Simulation summary

With r²SCAN shifted to the HSE06 gap, we obtain for Sr2NiH6 (Cmce) a calculated offset of the absorption onset above the band gap of 0.05 eV, an optical absorption edge at 10 μm⁻¹ (direct transitions only) of 2.36 eV, a direct optical absorption coefficient α at λ = 589 nm of 0.00 per μm and an ideal solar cell efficiency for a 0.5 μm thick absorber with direct absorption only of 15.3 %.
With r²SCAN+rVV10 shifted to the HSE06 gap, we obtain for Ag3TeS3Br (R3m) a calculated offset of the absorption onset above the band gap of 0.17 eV, an optical absorption edge at 10 μm⁻¹ (direct transitions only) of 2.72 eV, a direct optical absorption coefficient α at λ = 589 nm of 0.00 per μm and an ideal solar cell efficiency for a 0.5 μm thick absorber with direct absorption only of 14.9 %.
With r²SCAN+rVV10 shifted to the HSE06 gap, we obtain for potassium europium tantalum phosphide (K5EuTaP4) (Cc, No. 9) a calculated offset of the absorption onset above the band gap of 0.09 eV, an optical absorption edge at 10 μm⁻¹ (direct transitions only) of 1.93 eV, a direct optical absorption coefficient α at λ = 589 nm of 6.6 per μm and an ideal solar cell efficiency for a 0.5 μm thick absorber with direct absorption only of 24.5 %.
With r²SCAN+U shifted to the HSE06 gap, we obtain for bismuth manganese tin oxide (BiMn2SnO6) (P1, No. 1) a calculated offset of the absorption onset above the band gap of 0.04 eV, an optical absorption edge at 10 μm⁻¹ (direct transitions only) of 2.92 eV, a direct optical absorption coefficient α at λ = 589 nm of 0.00 per μm and an ideal solar cell efficiency for a 0.5 μm thick absorber with direct absorption only of 8.9 %.
Calculations on Cs2PuBr4F2 (C2/m) with r²SCAN+rVV10 shifted to the HSE06 gap yield a calculated offset of the absorption onset above the band gap of 0.23 eV, an optical absorption edge at 10 μm⁻¹ (direct transitions only) of 4.60 eV, a direct optical absorption coefficient α at λ = 589 nm of 0.00 per μm and an ideal solar cell efficiency for a 0.5 μm thick absorber with direct absorption only of 8.1 %.
Calculations on rubidium cerium yttrium oxide (Rb3CeY2O6) (C2/m, No. 12) with r²SCAN+U shifted to the HSE06 gap yield a calculated offset of the absorption onset above the band gap of 0.42 eV, an optical absorption edge at 10 μm⁻¹ (direct transitions only) of 6.03 eV, a direct optical absorption coefficient α at λ = 589 nm of 0.00 per μm and an ideal solar cell efficiency for a 0.5 μm thick absorber with direct absorption only of 7.5 %.